| Compound | Symmetry | Method | Result |
|---|---|---|---|
| Mn$_8$FeGe$_7$N$_{16}$ | P-4, No. 81 | r2SCAN | cell volume V 372.8 Å³; number of atoms in the cell 32; volume per atom 11.65 Å³ |
| KMgBO$_3$ | P2$_1$3, No. 198 | r2SCAN | cell volume V (Z = 4) 314.2 Å³ |
| Zn$_4$Be$_{12}$PoSe$_{15}$ | Cm, No. 8 | r2SCANh | cell volume V 1212 Å³; number of formula units Z 2 |
| HfMo$_2$C$_3$ | P-3m1, No. 164 | AM05 | cell volume V (Z = 1) 64.00 Å³; volume per atom 10.67 Å³ |
| WMnFeAl | F-43m, No. 216 | optB88-vdW | cell volume V (Z = 4) 200.4 Å³; volume per atom 12.53 Å³ |
| Y3Pd2Si3 | Cmcm | r2SCAN | cell volume V (Z = 4) 628.5 Å³; volume per atom 19.64 Å³ |
| SrO$_3$ | Aea2, No. 41 | r2SCAN | cell volume V 228.0 Å³; number of formula units Z 4 |
| BeSe | P-3m1, No. 164 | r2SCAN+D3(BJ) | cell volume V (4 atoms) 73.06 Å³; volume per atom 18.27 Å³ |
| LaNi$_8$P$_2$ | C2/m, No. 12 | r2SCAN | cell volume V (Z = 2) 275.0 Å³ |
| Pd$_5$AuCu$_2$ | I4/mmm, No. 139 | MACE-MPA-0 (machine-learned potential) | cell volume V 240.0 Å³; number of formula units Z 2; volume per atom 15.00 Å³ |
| RuZn$_6$ | Fm-3m, No. 225 | PET-OMat-S (machine-learned potential) | cell volume V 432.6 Å³; number of atoms in the cell 28; volume per atom 15.45 Å³ |
| Si-XII | - | SCC-DFTB (tight binding) | cell volume V (hexagonal axes) 435.9 Å³; number of atoms in the cell 24 |